DFT results

DFT (r2SCAN) gives TlBF4 in #62 a hole mass along the a-axis of 2.1 mₑ, an effective hole mass along the crystallographic c axis of 5.2 mₑ and a hole effective mass along the b axis of 12 mₑ. r²SCAN+rVV10 gives K4Na2SbAs in #187 an effective hole mass parallel to the ab plane of 1.5 mₑ and an effective hole mass along the crystallographic c axis of 14 mₑ. r²SCAN+rVV10 predicts that C2H9GeNO in #62 has a hole mass along the a-axis of 1.3 mₑ and an effective hole mass along the crystallographic c axis of 2.0 mₑ. r²SCAN+U predicts that MnF3 in #136 has an effective hole mass parallel to the ab plane of 1.3 mₑ. r²SCAN+rVV10 gives C16H24N2NiO14S2 in #2 a hole mass along the a-axis of 1.6 mₑ and a valence-band hole effective mass at an angle of 18° to c of 34 mₑ. r²SCAN+rVV10 gives C11H11N3 in C2 a hole effective mass along the b axis of 4.7 mₑ and a hole effective mass at 6° from the c* axis of 14 mₑ. r²SCAN+rVV10 gives KLi2SbI6 in #148 an effective hole mass parallel to the ab plane of 1.6 mₑ and an effective hole mass along the crystallographic c axis of 38 mₑ. DFT (r2SCAN) predicts that perovskite NaZnF3 has a hole mass along the a-axis of 1.6 mₑ, an effective hole mass along the crystallographic c axis of 1.8 mₑ and a hole effective mass along the b axis of 2.5 mₑ.